With HSE06, we obtain for anti-Ruddlesden-Popper Ba4Sb2O in I4/mmm, tetragonal an ε_inf of 7.68, a refractive index n of 2.77, a Δn of 0.109, a sub-bandgap reflectance of 0.221 and an α_el of 41.4 Å³ per formula unit.
Calculations on 2H-LiNbS2 in P63/mmc with HSE06 yield an ε_inf of 11.4, a refractive index n of 3.37, a Δn of 1.255, a sub-bandgap reflectance of 0.294 and an α_el of 11.7 Å³ per formula unit.